Simulation summary

## bcc Nb
GGA-PBEsol results
unit-cell volume (2 atoms): 34.98 Å³